Simulation summary

AgPS (Pnma) by DFT-r2SCAN => strongest infrared line wavenumber 497 cm⁻¹, intensity of the strongest IR band 152 km/mol, total integrated IR intensity 347 km/mol, highest polar LO phonon frequency 527 cm⁻¹